DFT results

tritin tetroxide (P2_1/c) was studied in r2SCAN+rVV10, where its mean Sn–neighbor distance (3 nearest neighbors) equals 2.084 Å.